Computed values

[r2SCAN] CoPt12In3 (P4/mmm, #123): electrons per atom (filled shells, Co 3d) = 7.5, band centre from the Fermi level (filled shells, Co 3d) = -2.85 eV, electrons per atom (filled shells, Pt 5d) = 9.0, band centre from the Fermi level (filled shells, Pt 5d) = -3.24 eV, electrons per atom (filled shells, In 5s) = 1.2, band centre from the Fermi level (filled shells, In 5s) = -6.45 eV
[r2SCAN] ZnInSn2 (P4/mmm, #123): electrons per atom (filled shells, Zn 3d) = 10, band centre from the Fermi level (filled shells, Zn 3d) = -7.61 eV, electrons per atom (filled shells, In 5s) = 1.5, band centre from the Fermi level (filled shells, In 5s) = -4.31 eV, electrons per atom (filled shells, In 5p) = 1.6, band centre from the Fermi level (filled shells, In 5p) = -4.16 eV
[r2SCAN] Ni13In9 (C2/m, #12): electrons per atom (filled shells, Ni 3d) = 8.9, band centre from the Fermi level (filled shells, Ni 3d) = -1.61 eV, electrons per atom (filled shells, In 5s) = 1.2, band centre from the Fermi level (filled shells, In 5s) = -6.20 eV, electrons per atom (filled shells, In 5p) = 2.3, band centre from the Fermi level (filled shells, In 5p) = -3.71 eV
[r2SCAN] CaRu2Zn2C (P4/mmm): electrons per atom (filled shells, Ru 4d) = 7.5, band centre from the Fermi level (filled shells, Ru 4d) = -2.42 eV, electrons per atom (filled shells, Zn 3d) = 10, band centre from the Fermi level (filled shells, Zn 3d) = -7.20 eV, electrons per atom (filled shells, C 2p) = 3.2, band centre from the Fermi level (filled shells, C 2p) = -4.43 eV
[r2SCAN] BiCuPdS3 (P212121): electrons per atom (filled shells, Bi 6s) = 1.9, band centre from the valence band top (filled shells, Bi 6s) = -10.72 eV, electrons per atom (filled shells, Bi 6p) = 2.3, electrons per atom (filled shells, Cu 3d) = 9.7, band centre from the valence band top (filled shells, Cu 3d) = -1.96 eV, electrons per atom (filled shells, Pd 4d) = 8.9
[r2SCAN] La3Rh4Ga4 (I-43m, #217): electrons per atom (filled shells, La 5d) = 2.1, band centre from the Fermi level (filled shells, La 5d) = -2.29 eV, electrons per atom (filled shells, La 4f) = 0.2, band centre from the Fermi level (filled shells, La 4f) = -1.54 eV, electrons per atom (filled shells, Rh 4d) = 8.3, band centre from the Fermi level (filled shells, Rh 4d) = -2.55 eV
[r2SCAN] TaNiIrZn (I-4m2, #119): electrons per atom (filled shells, Ta 5d) = 4.2, band centre from the Fermi level (filled shells, Ta 5d) = -3.55 eV, electrons per atom (filled shells, Ni 3d) = 8.8, band centre from the Fermi level (filled shells, Ni 3d) = -2.47 eV, electrons per atom (filled shells, Ir 5d) = 8.1, band centre from the Fermi level (filled shells, Ir 5d) = -3.77 eV
[r2SCAN] Sc6Ni5Ag (Cmmm, #65): electrons per atom (filled shells, Sc 3d) = 1.9, band centre from the Fermi level (filled shells, Sc 3d) = -2.10 eV, electrons per atom (filled shells, Ni 3d) = 8.9, band centre from the Fermi level (filled shells, Ni 3d) = -2.05 eV, electrons per atom (filled shells, Ag 4d) = 9.7, band centre from the Fermi level (filled shells, Ag 4d) = -5.86 eV
[r2SCAN] Y2ScIr2 (C2/m): electrons per atom (filled shells, Y 4d) = 2.0, band centre from the Fermi level (filled shells, Y 4d) = -2.46 eV, electrons per atom (filled shells, Sc 3d) = 1.8, band centre from the Fermi level (filled shells, Sc 3d) = -2.23 eV, electrons per atom (filled shells, Ir 5d) = 8.1, band centre from the Fermi level (filled shells, Ir 5d) = -2.73 eV
[r2SCAN] ZrTi3In3 (P63/m, #176): electrons per atom (filled shells, Zr 4d) = 3.2, band centre from the Fermi level (filled shells, Zr 4d) = -1.76 eV, electrons per atom (filled shells, Ti 3d) = 2.9, band centre from the Fermi level (filled shells, Ti 3d) = -1.22 eV, electrons per atom (filled shells, In 5s) = 1.1, band centre from the Fermi level (filled shells, In 5s) = -6.14 eV
[r2SCAN] LaMg4Ga2 (Cmmm, #65): electrons per atom (filled shells, La 5d) = 2.3, band centre from the Fermi level (filled shells, La 5d) = -1.72 eV, electrons per atom (filled shells, La 4f) = 0.1, band centre from the Fermi level (filled shells, La 4f) = -1.13 eV, electrons per atom (filled shells, Ga 4s) = 1.3, band centre from the Fermi level (filled shells, Ga 4s) = -6.32 eV
[r²SCAN+U] double perovskite Ba2MnMoO6 (Fm-3m, #225): electrons per atom (filled shells, O 2p) = 5.1, band centre from the valence band top (filled shells, O 2p) = -3.12 eV
[r2SCAN] BaCaReN3 (P63/mmc, #194): electrons per atom (filled shells, Ba 5p) = 6.0, band centre from the valence band top (filled shells, Ba 5p) = -12.10 eV, electrons per atom (filled shells, Re 5d) = 4.7, band centre from the valence band top (filled shells, Re 5d) = -3.02 eV, electrons per atom (filled shells, N 2p) = 4.3, band centre from the valence band top (filled shells, N 2p) = -2.21 eV
[r2SCAN] YPd2Ga3 (Cmcm, #63): electrons per atom (filled shells, Y 4d) = 1.9, band centre from the Fermi level (filled shells, Y 4d) = -2.49 eV, electrons per atom (filled shells, Pd 4d) = 9.2, band centre from the Fermi level (filled shells, Pd 4d) = -3.74 eV, electrons per atom (filled shells, Ga 4s) = 1.1, band centre from the Fermi level (filled shells, Ga 4s) = -6.99 eV
[r2SCAN] YMn2Se4 (Cmcm): electrons per atom (filled shells, Y 4d) = 1.8, electrons per atom (filled shells, Mn 3d) = 5.3, band centre from the Fermi level (filled shells, Mn 3d) = -3.52 eV, electrons per atom (filled shells, Se 4p) = 4.8, band centre from the Fermi level (filled shells, Se 4p) = -3.02 eV
[r2SCAN] NbFe4Ir (F-43m): electrons per atom (filled shells, Nb 4d) = 4.3, band centre from the Fermi level (filled shells, Nb 4d) = -2.82 eV, electrons per atom (filled shells, Fe 3d) = 6.7, band centre from the Fermi level (filled shells, Fe 3d) = -2.70 eV, electrons per atom (filled shells, Ir 5d) = 8.0, band centre from the Fermi level (filled shells, Ir 5d) = -3.12 eV